2H-Au
functional: PBEsol, harmonic, at constant volume
isochoric heat capacity at T = 298 K from harmonic lattice dynamics (DFT-PBEsol): 24.5 J/(mol K)
expt.: Au (Fm-3m): heat capacity 25.2 J/(mol K) (298 K, commercially pure)

rhombohedral K4 S8 Sc3 U1 [R-3m, no. 166]
functional: r2SCAN
ΔE_hull: 18 meV atom⁻¹
cohesive energy per atom: 4.75 eV per atom
density of states at the Fermi energy: 0.08 per eV per atom
band-structure Sommerfeld coefficient γ_band: 3.2 mJ/(mol K²)
density ρ: 3.39 g/cc
ΔEf with SOC: -1.956 eV per atom

Ca2Ni6SnC [R-3m]
functional: PBEsol+DMFT
Sommerfeld coefficient γ: 17.17 mJ/(mol K²)

CsCl-type RhAl
functional: PBEsol+DMFT
Sommerfeld coefficient γ: 1.182 mJ/(mol K²)

hexagonal Cd1 Ce1 Cu1 [P-62m, no. 189]
functional: r2SCAN
ΔE_hull: 23 meV atom⁻¹
cohesive energy per atom: 3.20 eV per atom
density of states at the Fermi energy: 0.94 per eV per atom
band-structure Sommerfeld coefficient γ_band: 6.66 mJ/(mol K²)
density ρ: 7.76 g/cc

tetragonal Au1 Nb1 Pd1 Ta1 [P4mm, no. 99]
functional: r2SCAN
ΔE_hull: 77 meV atom⁻¹
cohesive energy per atom: 5.69 eV per atom
density of states at the Fermi energy: 1.06 per eV per atom
band-structure Sommerfeld coefficient γ_band: 10.00 mJ/(mol K²)
density ρ: 14.07 g/cc
ΔEf with SOC: -0.232 eV per atom

trigonal Mo3 Se3 Te5 V1 [P3m1, no. 156]
functional: PBEsol+DMFT
Sommerfeld coefficient γ: 22.25 mJ/(mol K²)

tetragonal Fe1 Ga1 Mn1 Zn1 [I-4m2, no. 119]
functional: r2SCAN
ΔE_hull: 18 meV atom⁻¹
cohesive energy per atom: 3.19 eV per atom
density of states at the Fermi energy: 0.36 per eV per atom
band-structure Sommerfeld coefficient γ_band: 3.40 mJ/(mol K²)
density ρ: 7.82 g/cc

Fe62Zr20P18 amorphous alloy
functional: r2SCAN
remark: a learned potential made the glass
vibrational entropy (300 K): 3.58 k_B per atom
zero-point vibrational energy: 37.5 meV atom⁻¹

hexagonal Ge1 Te2 [P63mc, no. 186]
functional: r2SCAN+D4, harmonic, at constant volume
molar heat capacity at constant volume at 298 K (harmonic, r²SCAN): 73.2 J/(mol K)

tetragonal Ga2 Mn1 [P4/mmm, no. 123]
functional: PBEsol+DMFT
Sommerfeld coefficient γ: 30.75 mJ/(mol K²)

co-substituted CuGa2 (Ag on 3/7 Cu sites, Zn on 7/14 Ga sites)
functional: r2SCAN
remark: it fails the test of stability
relative formation volume ΔVf/V_elements: -3.21 %
formation energy: 0.00235 eV/atom
signed distance to the convex hull of competing phases (negative if stable): 0.067 eV/atom

orthorhombic Ga3 H2 V7 [Cmmm, no. 65]
functional: r2SCAN
ΔE_hull: 0.0 meV atom⁻¹
cohesive energy per atom: 4.12 eV per atom
density of states at the Fermi energy: 0.48 per eV per atom
band-structure Sommerfeld coefficient γ_band: 13.7 mJ/(mol K²)
density ρ: 6.80 g/cc

Y2CuGe [Amm2]
functional: r2SCAN
ΔE_hull: 37 meV atom⁻¹
cohesive energy per atom: 4.66 eV per atom
density of states at the Fermi energy: 0.50 per eV per atom
band-structure Sommerfeld coefficient γ_band: 4.72 mJ/(mol K²)
density ρ: 5.77 g/cc

tetragonal Nb1 Pt5 Zn1 [P4/mmm, no. 123]
functional: r2SCAN
ΔE_hull: 57 meV atom⁻¹
cohesive energy per atom: 5.78 eV per atom
density of states at the Fermi energy: 0.33 per eV per atom
band-structure Sommerfeld coefficient γ_band: 5.39 mJ/(mol K²)
density ρ: 16.88 g/cc
ΔEf with SOC: -0.557 eV per atom

trigonal Ni1 Ti1 [P31m, no. 157]
functional: r2SCAN
ΔE_hull: 28 meV atom⁻¹
cohesive energy per atom: 5.04 eV per atom
density of states at the Fermi energy: 0.72 per eV per atom
band-structure Sommerfeld coefficient γ_band: 3.40 mJ/(mol K²)
density ρ: 6.64 g/cc
expt.: Ni1 Ti1 (austenite, Pm-3m): density 6.45 g/cm³

L12 TiZn3 [Pm-3m]
functional: PET-OMAD-S (machine-learned potential)
mean coefficient of linear thermal expansion at T = 300 K: 18.39 ×10⁻⁶ K⁻¹
average Grüneisen parameter at 300 K: 1.858
Cp (300 K): 97.60 J/(mol K)
standard entropy at 298.15 K: 136.00 J/(mol K)

In2CrBr4 [I4/mmm]
functional: r2SCAN+U+rVV10
ΔE_hull: 62 meV atom⁻¹
density of states at the Fermi energy: 0.11 per eV per atom
band-structure Sommerfeld coefficient γ_band: 1.75 mJ/(mol K²)
density ρ: 4.59 g/cc

orthorhombic B6 Mn1 Y2 [Pbam, no. 55]
functional: r2SCAN
ΔE_hull: 19 meV atom⁻¹
cohesive energy per atom: 6.03 eV per atom
density of states at the Fermi energy: 0.19 per eV per atom
band-structure Sommerfeld coefficient γ_band: 4.05 mJ/(mol K²)
density ρ: 5.23 g/cc

SmNi4Sn2 [I4/mcm]
functional: r2SCAN
remark: 4f levels left out
ΔE_hull: 0.0 meV atom⁻¹
density of states at the Fermi energy: 0.58 per eV per atom
band-structure Sommerfeld coefficient γ_band: 9.66 mJ/(mol K²)
density ρ: 9.10 g/cc
ΔEf with SOC: -0.393 eV per atom

orthorhombic Si6 Ta1 Ti2 [C222, no. 21]
functional: r2SCAN
ΔE_hull: 10 meV atom⁻¹
cohesive energy per atom: 5.55 eV per atom
density of states at the Fermi energy: 0.27 per eV per atom
band-structure Sommerfeld coefficient γ_band: 5.67 mJ/(mol K²)
density ρ: 5.82 g/cc
ΔEf with SOC: -0.510 eV per atom

orthorhombic Ge1 N4 Sn1 Zn2 [Pmn21, no. 31]
functional: r2SCAN
phonon contribution to the entropy (T = 50 K): 8.0 J/(mol K)
phonon contribution to the entropy (T = 100 K): 36.8 J/(mol K)
phonon contribution to the entropy (T = 200 K): 96.8 J/(mol K)
phonon contribution to the entropy (T = 298 K): 148.8 J/(mol K)
phonon contribution to the entropy (T = 600 K): 265.6 J/(mol K)
phonon contribution to the entropy (T = 1000 K): 361.6 J/(mol K)

YPd9Bi2 [P4/mmm]
functional: r2SCAN
ΔE_hull: 11 meV atom⁻¹
cohesive energy per atom: 4.24 eV per atom
density of states at the Fermi energy: 0.38 per eV per atom
band-structure Sommerfeld coefficient γ_band: 10.7 mJ/(mol K²)
density ρ: 11.79 g/cc
ΔEf with SOC: -0.408 eV per atom

TiRu4NiAl2 [R-3m]
functional: PBEsol+DMFT
Sommerfeld coefficient γ: 14.776 mJ/(mol K²)

Zr2Ag [C2/m]
functional: r2SCAN
ΔE_hull: 81 meV atom⁻¹
cohesive energy per atom: 4.77 eV per atom
density of states at the Fermi energy: 0.80 per eV per atom
band-structure Sommerfeld coefficient γ_band: 5.64 mJ/(mol K²)
density ρ: 7.57 g/cc

Y5Sb2Te2 [Cmce]
functional: r2SCAN+rVV10
ΔE_hull: 85 meV atom⁻¹
cohesive energy per atom: 4.87 eV per atom
density of states at the Fermi energy: 0.68 per eV per atom
band-structure Sommerfeld coefficient γ_band: 14.31 mJ/(mol K²)
density ρ: 6.29 g/cc
ΔEf with SOC: -1.278 eV per atom

tetragonal Nb1 Se1 Ta1 [P4/nmm, no. 129]
functional: r2SCAN+rVV10, harmonic, at constant volume
molar heat capacity at constant volume at 298 K (harmonic, r²SCAN): 70.8 J/(mol K)

trigonal Se8 Sn1 V1 W2 [P3m1, no. 156]
functional: PBEsol+DMFT
Sommerfeld coefficient γ: 25.56 mJ/(mol K²)

Ni62Zr25Si13 amorphous alloy
functional: r2SCAN
remark: a learned potential made the glass
DOS at EF: 0.64 per eV per atom
γ_band: 1.8 ×10⁻⁴ k_B/K per atom

tetragonal Mg1 Sb4 Y2 [P-4m2, no. 115]
functional: r2SCAN+rVV10
ΔE_hull: 67 meV atom⁻¹
cohesive energy per atom: 3.95 eV per atom
density of states at the Fermi energy: 0.25 per eV per atom
band-structure Sommerfeld coefficient γ_band: 4.20 mJ/(mol K²)
density ρ: 5.84 g/cc
ΔEf with SOC: -0.855 eV per atom

tetragonal Ca5 Pd2 Sn1 [I4/mcm, no. 140]
functional: r2SCAN
ΔE_hull: 6 meV atom⁻¹
cohesive energy per atom: 3.40 eV per atom
density of states at the Fermi energy: 0.57 per eV per atom
band-structure Sommerfeld coefficient γ_band: 10.72 mJ/(mol K²)
density ρ: 3.95 g/cc
ΔEf with SOC: -0.668 eV per atom

rhombohedral Au1 Co2 Sn4 [R-3m, no. 166], at 2.5 GPa
functional: PBEsol+DMFT
Sommerfeld coefficient γ: 10.066 mJ/(mol K²)